Computed values

Task: estimate the LDA result for ZnAu2MgBa in I-4m2.
Answer: unit-cell volume (Z = 2) 220.0 Å³

Q: What does GGA-PBEsol give for lithium fluoride (LiF)?
A: The unit-cell volume (Z = 4) is 64.14 Å³ and the volume per atom is 8.018 Å³.

Q: What does SevenNet-0 (machine-learned potential) give for W2Ta3N5 in P-6m2?
A: The unit-cell volume is 106.7 Å³ and the number of atoms in the cell is 10.

Q: What does SevenNet-0 (machine-learned potential) give for Ga5InP3As3 in Pmm2?
A: The unit-cell volume is 277.1 Å³, the number of formula units Z is 1 and the volume per atom is 23.09 Å³.

Q: What does GGA-PBEsol give for Ga2Rh4CrMg in P4/mmm?
A: The unit-cell volume (Z = 1) is 107.9 Å³.

Task: estimate the r²SCAN+rVV10 result for zavaritskite (bismuthyl fluoride).
Answer: unit-cell volume 85.74 Å³ and number of atoms in the cell 6

Task: estimate the MACE-MPA-0 (machine-learned potential) result for Al4In in I4/mmm.
Answer: unit-cell volume (10 atoms) 184.0 Å³ and volume per atom 18.40 Å³

Q: What does LDA give for rock-salt PbTe in Fm-3m?
A: The unit-cell volume is 258.0 Å³ and the number of formula units Z is 4.

Task: estimate the r²SCAN result for SnHgCuNaTe4 in I-4.
Answer: unit-cell volume (16 atoms) 542.8 Å³

Q: What does GGA-PBEsol give for PdIr3La2Si4 in P-4m2?
A: The unit-cell volume is 174.7 Å³ and the number of formula units Z is 1.

Task: estimate the r²SCAN result for SiGe13 in I-4m2.
Answer: unit-cell volume 633.1 Å³, number of atoms in the cell 28 and volume per atom 22.61 Å³

Task: estimate the r²SCAN+D3(BJ) result for B2 CdY.
Answer: unit-cell volume 51.20 Å³ and number of atoms in the cell 2

Q: What does GGA-PBEsol give for MoTa3C4 in I4/mmm?
A: The unit-cell volume (16 atoms) is 172.1 Å³ and the volume per atom is 10.75 Å³.

Q: What does GGA-PBEsol give for ZnCd2SSe2 in Cmc2_1?
A: The unit-cell volume is 595.6 Å³, the number of atoms in the cell is 24 and the volume per atom is 24.81 Å³.

Task: estimate the r²SCAN result for Cu5Sc6Si in Cmmm.
Answer: unit-cell volume 409.9 Å³, number of atoms in the cell 24 and volume per atom 17.08 Å³

Task: estimate the r²SCAN result for MoCsF3 in Pm-3m.
Answer: unit-cell volume 91.24 Å³, number of atoms in the cell 5 and volume per atom 18.25 Å³

Task: estimate the r²SCAN result for Pd5Ca in P6/mmm.
Answer: unit-cell volume 107.4 Å³ and number of atoms in the cell 6

Q: What does MACE-MPA-0 (machine-learned potential) give for CoMgO2 in P3m1 (remark: not the ground state)?
A: The unit-cell volume (Z = 4) is 196.5 Å³.

Task: estimate the HSE result for GaIn2BSb4 in Pmm2.
Answer: unit-cell volume 229.3 Å³ and number of atoms in the cell 8

Task: estimate the HSE result for SnRh3CaGe in P-6m2.
Answer: unit-cell volume (Z = 1) 110.4 Å³

Q: What does r²SCAN+U+rVV10 give for Sb2O6C2 in C2/m?
A: The unit-cell volume (Z = 2) is 292.4 Å³.

Task: estimate the r²SCAN result for CrRb3Se4 in Fmm2.
Answer: unit-cell volume (32 atoms) 1111 Å³

Q: What does BLYP give for T′-neodymium copper oxide in I4/mmm?
A: The unit-cell volume (Z = 2) is 203.3 Å³.

Task: estimate the r²SCAN result for NaBaTa2O5N in P4mm.
Answer: unit-cell volume (Z = 1) 131.6 Å³ and volume per atom 13.16 Å³

Task: estimate the r²SCAN+D4 result for CsO3Br in R3m.
Answer: unit-cell volume (hexagonal axes, Z = 3) 296.3 Å³

Task: estimate the HSE result for Sb3AlN3P in P3m1.
Answer: unit-cell volume 174.0 Å³ and number of formula units Z 1

Task: estimate the PBE+D4 result for MgBaSe2 in R-3m.
Answer: unit-cell volume (hexagonal axes, Z = 3) 329.0 Å³ and volume per atom 27.42 Å³

Task: estimate the r²SCAN+D3(BJ) result for AgCsO in I4/mmm.
Answer: unit-cell volume 635.9 Å³, number of formula units Z 8 and volume per atom 26.49 Å³

Q: What does r²SCAN give for Zn2CdSTe2 in Imm2?
A: The unit-cell volume is 328.5 Å³, the number of atoms in the cell is 12 and the volume per atom is 27.37 Å³.

Task: estimate the r²SCAN result for ZrNaS2 in R-3m.
Answer: unit-cell volume (hexagonal axes) 237.7 Å³ and number of formula units Z 3

Task: estimate the MEAM (force field) result for MnFe3 in Pm-3m.
Answer: unit-cell volume (Z = 1) 47.65 Å³ and volume per atom 11.91 Å³

Q: What does PET-OMAD-S (machine-learned potential) give for Zr2HfN3 in I4/mmm?
A: The unit-cell volume is 139.6 Å³, the number of formula units Z is 2 and the volume per atom is 11.64 Å³.